Calculated properties

When Ce₂USe₃S₃ (#189) is calculated with r2SCAN meta-GGA, the μ_0M_s is 0.12 T and the spin polarization of the density of states at the Fermi level is 91 %.
We ran r2SCAN meta-GGA on CaAu₂S₂ (#141) and found that its modulus of rigidity is 15.3 GPa, its Young modulus is 41.3 GPa, its Poisson ratio is 0.35, its ρ_calc is 7.41 g/cc, its bulk modulus is 42.7 GPa and its universal anisotropy is 0.81.
When GeTe₃ (#123) is calculated with MS-PBEl (remark: doubtful: the k-mesh, or the interpolation on it, may be too coarse), the mean density of states in a window of roughly ±0.2 eV centred on E_F is 0.375 states/eV per atom and the Fermi velocity averaged over the Fermi surface is 11.89 10⁵ m/s.
We ran MACE-MPA-0 (machine-learned potential) on the (110) ordered Mg₀.₅Zn₀.₅La surface (#123) (5.3 Å film) and found that its surface energy γ is 0.72 J/m^2.
When LaTa₂Ge₂ (#139) (+1.5% biaxial strain in the (100) plane, other dimensions held) is calculated with TASK, the mean density of states in a window of roughly ±0.2 eV centred on E_F is 0.264 states/eV per atom.
We ran r2SCAN+rVV10 on C₈H₁₂N₆O₃ (#2) and found that its conduction-band density-of-states effective mass is 5.0 m_0, its effective DOS N_c (T = 300 K) is 2.8e+20 cm^-3, its energy distance from the lowest conduction band to the next is 0.10 eV, its hole mass is 14 m_0, its valence-band density-of-states effective mass is 11 m_0 and its N_v at 300 K is 9.7e+20 cm^-3.
When Zr₂PtCu (#11) is calculated with r2SCAN meta-GGA, the copper electric field gradient (V_zz) is 5.07 ×10²¹ V/m², the quadrupole asymmetry parameter for copper is 0.28, the absolute value of eQV_zz/h at the copper nucleus is 27.0 MHz and the highest Cu NQR frequency is 13.6 MHz.
When Pd₇Se₄ (110) [P2₁2₁2] on Cu₂ZnGeSe₄ (101) [I4̄2m] is calculated with r2SCAN+rVV10 (remark: this method failed a lab check: work of separation), the work of separation per unit area is 1.36 J/m^2.
We ran r2SCAN+rVV10 on C3H3NOS2 (P21/c) and found that its 2p-projected electron count per N site in the occupied bands is 3.7, its VBM-referenced center of mass of the occupied N 2p partial DOS is -6.75 eV, its 3p-projected electron count per S site in the occupied bands is 4.0 and its VBM-referenced center of mass of the occupied S 3p partial DOS is -2.15 eV.
When Sc₄AuAl₃ (#123) is calculated with r2SCAN meta-GGA (remark: metallic, and in good metals electrons carry most of the heat), the bulk modulus divided by modulus of rigidity is 2.23, the longitudinal wave velocity is 5.35 km s⁻¹, the transverse wave speed c_T is 2.83 km s⁻¹, the average speed of sound is 3.17 km s⁻¹, the T_Debye is 351 K and the minimal lattice thermal conductivity (k_min) is 0.85 W/(m·K).
We ran r2SCAN meta-GGA on BaPtCuAl₅ (#44) and found that its ω_p is 4.81 eV, its square root of the mean-square Fermi velocity is 7.89 ×10⁵ m/s, its resistivity–mean free path product (ρλ) is 17.9 ×10⁻¹⁶ Ω m², its minimum plasma energy ħω_p is 4.30 eV, its highest plasma frequency ω_p in any direction is 5.57 eV and its figure of merit ρλ along the optimal transport axis is 13.5 ×10⁻¹⁶ Ω m².
We ran r2SCAN meta-GGA on V₇CrGa₄N₄ (#186) and found that its highest magnetic moment on any atom is 2.20 μ_B, its μ_0M_s is 0.00 T, its Fermi-level spin polarization magnitude is 0.00 % and its min(E_non-FM) − E_FM is -24 meV per magnetic atom.
We ran r2SCAN+rVV10 on NiSi₂ (111) [Fm3̄m] on B (101̄1) [R3̄m] and found that its shortest nearest-neighbor distance across the interface is 1.96 Å.
When the NbSi₂/InGaAs₂ (110) interface is calculated with r2SCAN with HSE06 band edges (remark: this method failed a lab check: a barrier's change between two contacts on one III–V crystal; this method failed a lab check: a barrier's change between two nitrides or other such compounds on Si or Ge), the barrier height Φ_Bn is -0.03 eV and the barrier height Φ_Bp is 0.55 eV.
When MgInBr₃ (#62) is calculated with r2SCAN+rVV10, the ρ_calc is 4.47 g/cc, the energy relative to the most stable decomposition products is 4 meV atom⁻¹ and the atomisation energy per atom is 3.09 eV per atom.
We ran r2SCAN meta-GGA on Pb₄SSe₂Te (#99) (remark: without LO-TO splitting) and found that its highest optical phonon frequency at Γ is 202 cm-1.